{"formula": "Zn6SSe2Te3", "sg": "Aem2", "xc": "M06-SX", "remark": "doubtful: it includes the strain energy of another functional's geometry", "energy relative to the Pmm2 order [meV/atom]": -0.939}